First-principles data

Q: What does r²SCAN give for KMnBe3As3 (P4mm)?
A: The calculated least direct gap is 0.32 eV.

Task: estimate the r²SCAN result for Na4Pt3 (P4/mmm).
Answer: net moment 0.00 μB/atom

Q: What does G₀W₀@r2SCAN give for Ba2HfWO7 (Ama2, No. 40)?
A: The least direct gap by G0W0 from r2SCAN is 5.05 eV and the excess of the least direct gap over the band gap by G0W0 from r2SCAN is 0.01 eV.

Q: What does r²SCAN give for YIrSn (Pnma, No. 62)?
A: The density is 10.43 g/cm³ and the states at Fermi level is 0.44 per eV per atom.